compound; symmetry; functional; result
CaAuMgSi2; I-4m2, no. 119; HSE06; unit cell volume (10 atoms) 193.6 Å³
B20 CoGe; P213; r2SCAN; "unit cell volume (8 atoms) 99.56 Å³; volume per atom 12.44 Å³"
Yb2MnH6; Fm-3m, no. 225; r2SCAN; unit cell volume (36 atoms) 325.8 Å³
Sc2InGa2N5; Imm2, no. 44; LDA; "unit cell volume 211.9 Å³; number of formula units Z 2"
ordered CdSe0.5Te0.5; P4/nmm, no. 129; r2SCAN; unit cell volume (8 atoms) 206.0 Å³
Zr2AuAl; I4/mmm; LDA; unit cell volume (8 atoms) 145.3 Å³
wurtz-stannite Cu2HgSiS4; -; HSE06; unit cell volume (16 atoms) 312.6 Å³
MgCd5S3Se3; P3m1; r2SCAN; "unit cell volume (12 atoms) 320.6 Å³; volume per atom 26.71 Å³"
LaY4Rh5; P4/mmm, no. 123; r2SCAN; unit cell volume (10 atoms) 205.1 Å³
BaCa2P2; P-3m1, no. 164; HSE06; "unit cell volume 154.2 Å³; number of formula units Z 1; volume per atom 30.84 Å³"
ScYLu2O6; R32, no. 155; PBEsol; unit cell volume (hexagonal axes, 30 atoms) 396.4 Å³
PbCdSn2Se4; Cmmm, no. 65; PBEsol; "unit cell volume 412.6 Å³; number of atoms in the cell 16; volume per atom 25.79 Å³"